With r2SCAN+rVV10, we obtain for ordered In0.5Ga0.5As (Pna21, No. 33) a conventional cell volume of 402.2 Å³ and a number of atoms in the cell of 16.
Calculations on V8GaC4 (C2/m) with r2SCAN+rVV10 yield a conventional cell volume of 287.6 Å³, a number of formula units Z of 2 and a volume per atom of 11.06 Å³.
Calculations on Cu2CdGeTe2Se2 (C2, No. 5) with r2SCAN+rVV10 yield a conventional cell volume of 405.9 Å³ and a number of atoms in the cell of 16.
Calculations on Na2PdH4 (I4/mmm, No. 139) with SevenNet-0 (machine-learned potential) yield a conventional cell volume of 188.4 Å³ and a number of atoms in the cell of 14.
Calculations on CsNaTiO3 (Cmcm, No. 63) with DFT (PBE) yield a conventional cell volume of 394.6 Å³, a number of atoms in the cell of 24 and a volume per atom of 16.44 Å³.
With PET-MAD-S 1.6 (machine-learned potential), we obtain for Ir2Sn (Pnma) a conventional cell volume (Z = 4) of 191.6 Å³.
Calculations on Ti6C (P-31m, No. 162) with SOGGA yield a conventional cell volume of 106.9 Å³ and a number of formula units Z of 1.
With DFT-LDA, we obtain for Li2CuTaTe4 (P-42m, No. 111) a conventional cell volume of 230.9 Å³ and a number of formula units Z of 1.
Calculations on SnZrS2Te2 (Cm, No. 8) with r2SCAN+D3(BJ) yield a conventional cell volume (Z = 2) of 338.3 Å³.
With MACE-MPA-0 (machine-learned potential), we obtain for barium titanium sulfide (BaTiS3) (R3m, No. 160) a conventional cell volume (hexagonal axes) of 343.3 Å³, a number of formula units Z of 3 and a volume per atom of 22.89 Å³.
Calculations on titania (anatase) with DFT (r2SCAN) yield a conventional cell volume of 137.5 Å³, a number of atoms in the cell of 12 and a volume per atom of 11.46 Å³.
With DFT (r2SCAN), we obtain for L10 PtZn (P4/mmm, No. 123) a conventional cell volume (Z = 1) of 28.29 Å³.
With DFT (PBE), we obtain for ordered Cu3Al0.5Ga0.5 (Pmm2, No. 25) a conventional cell volume (8 atoms) of 101.5 Å³.
With DFT (r2SCAN), we obtain for In5Ga2Sn4 (P2/m, No. 10) a conventional cell volume of 280.6 Å³ and a number of atoms in the cell of 11.
Calculations on CrVF5 (C2/c) with r2SCAN+U yield a conventional cell volume of 365.4 Å³ and a number of atoms in the cell of 28.
Calculations on Ag3Cu3SnBi (Pmm2, No. 25) with DFT (PBE) yield a conventional cell volume of 145.6 Å³ and a number of formula units Z of 1.